Computed values

Within DFT (PBEsol), B2 IrAl is found to have a unit cell volume of 26.71 Å³ and a number of atoms in the cell of 2.

Within DFT (PBEsol), AuCu2Sn (P-6m2) is found to have a unit cell volume of 69.11 Å³ and a number of formula units Z of 1.

Within r2SCAN+SOC, La2GaSi3 (#25) is found to have a unit cell volume of 132.7 Å³, a number of atoms in the cell of 6 and a volume per atom of 22.11 Å³.

Y2RuGa6 (#225) was studied in rev-vdW-DF2, where its unit cell volume (Z = 4) equals 666.7 Å³.

ordered In0.25Sc0.75N (#160) was studied in r2SCAN meta-GGA, where its unit cell volume (hexagonal axes, 24 atoms) equals 355.7 Å³ and its volume per atom equals 14.82 Å³.

ThO (thorium monoxide) (#225) was studied in r2SCAN meta-GGA, where its unit cell volume (Z = 4) equals 131.3 Å³.

Within DFT (PBEsol), LiMgPtSn (#216) is found to have a unit cell volume of 264.0 Å³ and a number of atoms in the cell of 16.

Within r2SCAN+rVV10, Mo2SSe2Te (#156) is found to have a unit cell volume (6 atoms) of 126.5 Å³.

SrGa2As2 (#166) was studied in r2SCAN meta-GGA, where its unit cell volume (hexagonal axes) equals 366.8 Å³ and its number of atoms in the cell equals 15.

Within SevenNet-0 (machine-learned potential), LaBiAl2O6 (#123) is found to have a unit cell volume (10 atoms) of 109.4 Å³ and a volume per atom of 10.94 Å³.

NaHSe (sodium hydrogen selenide) (#11) was studied in rev-vdW-DF2, where its unit cell volume (Z = 2) equals 116.2 Å³.

Ba2Mg2Al (#12) was studied in DFT-LDA, where its unit cell volume (10 atoms) equals 324.1 Å³.